Calculated properties

Formula, Symmetry, Functional, Result
Mg6S3SeTe2, Pmm2, DFT (LDA), volume of the conventional unit cell (12 atoms) 314.3 Å³
CHf4N3, "Pm-3m, #221", DFT (LDA), volume of the conventional unit cell 90.67 Å³; number of atoms in the cell 8
HfZrN2, R-3m, DFT-r2SCAN, volume of the conventional unit cell (hexagonal axes) 142.0 Å³; number of formula units Z 3
C2MoNb, "P63/mmc, #194", vdW-DF, volume of the conventional unit cell (Z = 2) 91.57 Å³